First-principles data

1. CdNa$_{2}$SiO$_{4}$ [Pc]: r²SCAN unit cell volume (Z = 2) 219.5 Å³
2. WTi$_{2}$S$_{4}$Se$_{2}$ [Cm]: rev-vdW-DF2 unit cell volume (Z = 2) 344.3 Å³, volume per atom 19.13 Å³
3. Mg4CdGeS4Te2 [Cm]: r²SCAN unit cell volume 511.8 Å³, number of formula units Z 2
4. zinc tin telluride (Zn$_{4}$SnTe$_{5}$) [R-3m]: PET-MAD-S 1.6 (machine-learned potential) unit cell volume (hexagonal axes) 752.7 Å³, number of formula units Z 3